Computed values

1. thallium vanadium fluoride (Tl₃V₂F₇) in I4/mmm: r2SCAN+U volume of the conventional unit cell (24 atoms) 387.6 Å³, volume per atom 16.15 Å³
2. CsCl-type LaZn: DFT-r2SCAN volume of the conventional unit cell 52.88 Å³, number of atoms in the cell 2